GGA-PBEsol predicts that a neutral N monovacancy (site 4 of 4) in GaN₆Sc₄Y in P2/m (24-atom cell) has a computed widest gap near the Fermi level of 0.443 eV and a computed gap between filled and empty levels of 0.000 eV.